crystal	space group	method	result
HfPtS2Se2	P2/m	rVV10	unit cell volume (Z = 1) 137.3 Å³
β-PbO2	#136	DFT (r2SCAN)	unit cell volume (Z = 2) 85.10 Å³
Fe-Pt-Ni compound Fe2PtNi	#65	EAM (force field)	unit cell volume 94.44 Å³; number of atoms in the cell 8
Hf-Ta-Co-Ga compound HfTaCo3Ga	#36	DFT (r2SCAN)	unit cell volume 327.8 Å³; number of atoms in the cell 24
L12 Pt3Mn	#221	DFT (r2SCAN)	unit cell volume 59.92 Å³; number of formula units Z 1; volume per atom 14.98 Å³
Pb2HgZnS4 (lead mercury zinc sulfide)	#156	MACE-MPA-0 (machine-learned potential)	unit cell volume (8 atoms) 231.4 Å³
rock-salt YSe	#225	DFT (r2SCAN)	unit cell volume 191.1 Å³; number of formula units Z 4
wurtzite ZnSe	-	Stillinger-Weber (force field)	unit cell volume 91.09 Å³; number of formula units Z 2